Calculations on AlSe (R-3m) with HSE06+D3 yield a cell volume (hexagonal axes, 12 atoms) of 305.7 Å³.